monoclinic PdSeO$_{4}$ (palladium selenate) in C2/c, +3.6% uniaxial strain parallel to [100]; HSE06+BSE; energy of the lowest bright exciton 2.864 eV